compound	space group	case	theory	remark	BSE absorption cross-section at the first O K-edge peak [Mb]
CdP4O11	P-1, #2	element: O, site: O3	the Bethe-Salpeter equation for an X-ray absorption spectrum (on r²SCAN's bands)	at one of O's 22 sites	2.73
Be2NOF5	P3, #143	-	the Bethe-Salpeter equation for an X-ray absorption spectrum (on r²SCAN's bands)	-	10.41